Calculations on the Cd$_{0.8125}$Zn$_{0.1875}$Se/Zn$_{0.125}$Cd$_{0.8125}$Mg$_{0.0625}$S$_{0.4375}$Se$_{0.5625}$ heterojunction, coherently strained to (001)-oriented Zn$_{0.25}$Cd$_{0.75}$Se with HSE06 with spin–orbit coupling yield a conduction-band offset (Zn0.125Cd0.8125Mg0.0625S0.4375Se0.5625 minus Cd0.8125Zn0.1875Se) of 0.102 eV, a valence-band offset (Cd0.8125Zn0.1875Se minus Zn0.125Cd0.8125Mg0.0625S0.4375Se0.5625) of 0.198 eV, a calculated band gap E$_g$ of Cd0.8125Zn0.1875Se of 1.49 eV and a calculated band gap E$_g$ of Zn$_{0.125}$Cd$_{0.8125}$Mg$_{0.0625}$S$_{0.4375}$Se$_{0.5625}$ of 1.79 eV.